Calculated properties

Q: What does r²SCAN give for a neutral nickel-site vacancy in MgRuNiGa in F-43m (32-atom supercell)?
A: The average outward relaxation of the first-neighbor shell around the defect is -0.045 Å and the maximum displacement of a host atom from its unrelaxed position is 0.103 Å.

Q: What does r²SCAN give for neutral copper on the palladium site in TaPd2Cu in I4/mmm (32-atom supercell)?
A: The average outward relaxation of the first-neighbor shell around the defect is -0.027 Å and the maximum displacement of a host atom from its unrelaxed position is 0.056 Å.

Task: estimate the r²SCAN result for a neutral platinum-site vacancy in BaPtZn3 in I4mm (25-atom supercell).
Answer: average outward relaxation of the first-neighbor shell around the defect 0.451 Å and maximum displacement of a host atom from its unrelaxed position 0.488 Å

Q: What does r²SCAN give for a neutral silver-site vacancy (site 2 of 3) in CaAg6Al6 in C2/m (26-atom supercell)?
A: The average outward relaxation of the first-neighbor shell around the defect is -0.022 Å and the maximum displacement of a host atom from its unrelaxed position is 0.080 Å.

Q: What does r²SCAN give for neutral ruthenium on the tantalum site in TaRuPtPd in Pmmm (32-atom supercell)?
A: The average outward relaxation of the first-neighbor shell around the defect is -0.011 Å and the maximum displacement of a host atom from its unrelaxed position is 0.029 Å.

Q: What does r²SCAN give for a neutral nitrogen-site vacancy (site 4 of 4) in ordered Y3Sc0.5Al0.5N4 in P2/m (32-atom supercell)?
A: The average outward relaxation of the first-neighbor shell around the defect is 0.061 Å and the maximum displacement of a host atom from its unrelaxed position is 0.318 Å.

Task: estimate the r2SCAN+D3(BJ) result for a neutral selenium-site vacancy (site 1 of 6) in ordered Sn0.5Ge0.5S0.5Se1.5 in P3m1 (36-atom supercell).
Answer: average outward relaxation of the first-neighbor shell around the defect 0.015 Å and maximum displacement of a host atom from its unrelaxed position 0.638 Å

Task: estimate the r²SCAN result for neutral strontium on the lanthanum site in SrLaCu2As2 in P-3m1 (24-atom supercell).
Answer: average outward relaxation of the first-neighbor shell around the defect 0.021 Å and maximum displacement of a host atom from its unrelaxed position 0.054 Å